Calculated properties

At the PBEsol level, Hf5C2N3 (space group R-3m) shows a volume of the unit cell (hexagonal axes) of 352.8 Å³, a number of formula units Z of 3 and a volume per atom of 11.76 Å³.
According to r2SCAN, orthorhombic Nb12InGa3 (space group Pmmm) has a volume of the unit cell (16 atoms) of 281.1 Å³.
At the HSEsol level, Sc7In8HfSe16 (space group C2/m) shows a volume of the unit cell of 1586 Å³ and a number of formula units Z of 2.
According to r2SCAN, monoclinic Co2PtNiSi4 (space group Pm) has a volume of the unit cell of 100.0 Å³ and a number of formula units Z of 1.